First-principles data

Calculations on a B interstitial (B_i) in In3AlN4 (space group #8) with r²SCAN yield a lattice volume expansion due to a single boron interstitial of 19.2 Å³ and a difference in total cell magnetic moment (with minus without one interstitial B atom) of 0.00 Bohr magnetons.